* copper(II) hexafluorozirconate (CuZrF$_6$) (space group P-3, trigonal): DFT-PBEsol (remark: another spin order may be lower) magnetic moment 1.00 μB per formula unit
* RbGdS2 (space group P63/mmc): DFT-r2SCAN (remark: another spin order may be lower) magnetic moment 7.0 μB/formula unit
* Cs$_3$Au$_4$Ga (space group Pmmn, orthorhombic): DFT-r2SCAN total magnetic moment per formula unit 0.00 μB
* Na$_4$SiSe$_4$ (space group Pnma, orthorhombic): DFT-r2SCAN total magnetic moment 0.00 μB/formula unit
* ZrVFe (space group Amm2, orthorhombic): DFT-r2SCAN total spin moment per formula unit 0.73 μB
* MgMnAu$_5$Zn$_3$ (space group R3m, rhombohedral): DFT-r2SCAN net moment per formula unit 4.38 μB
* KAg2MoBr8 (space group P-1): r²SCAN+U+rVV10 magnetic moment 2.55 μB per formula unit
* Er$_6$Cu$_6$BeSi$_5$ (space group P31m, trigonal): DFT-r2SCAN (remark: 4f moments left out; the magnetic order is undecided) net moment per formula unit 0.73 μB